crystal	space group	functional	remark	result
Hg2S4Tl2Zn	Pbcn	r2SCAN+rVV10	-	unit cell volume (Z = 4) 900.7 Å³
Ge4ScY	P2/c	DFT (PBEsol)	-	cell volume (Z = 2) 242.6 Å³
CuLaPt	P63/mmc	DFT (r2SCAN)	-	conventional cell volume (6 atoms) 129.2 Å³; volume per atom 21.53 Å³
Mn3(PO4)2	P21/c	r2SCAN+U	-	volume of the unit cell 314.1 Å³; number of atoms in the cell 26
Mo2Ti	I4/mmm	BEEF-vdW	-	unit cell volume (Z = 2) 95.46 Å³
Al2NiTa	P4/mmm	hybrid DFT (HSE06)	-	cell volume V (Z = 1) 56.41 Å³
Co4Ir2TaV3	Amm2	DFT (PBEsol)	-	volume of the unit cell (20 atoms) 247.1 Å³
CoGdGe3	Cmmm	DFT (PBEsol)	-	volume of the unit cell (20 atoms) 354.4 Å³
Cu2ScZn	Fm-3m	DFT (r2SCAN)	-	conventional cell volume 231.2 Å³; number of formula units Z 4
Ba4Cd3Mg	Im-3m	hybrid DFT (HSE06)	-	volume of the conventional unit cell 639.2 Å³; number of atoms in the cell 16; volume per atom 39.95 Å³
AuBi3Ni	P21/m	MACE-MPA-0 (machine-learned potential)	-	unit cell volume (10 atoms) 256.4 Å³
Al3Ga3In2N8	Cm	SevenNet-0 (machine-learned potential)	-	unit cell volume 394.5 Å³; number of atoms in the cell 32; volume per atom 12.33 Å³
FeInPt2	P4/mmm	DFT (PBEsol)	not the ground state	unit cell volume 61.14 Å³; number of formula units Z 1
LuNi2	Imma	DFT (r2SCAN)	-	volume of the unit cell (Z = 4) 186.0 Å³
Na2Li2Cl3Br	P4/mmm	BEEF-vdW	-	unit cell volume 171.7 Å³; number of formula units Z 1; volume per atom 21.46 Å³
As2Cs3PZn3	Cmcm	DFT (r2SCAN)	-	conventional cell volume (36 atoms) 1077 Å³; volume per atom 29.92 Å³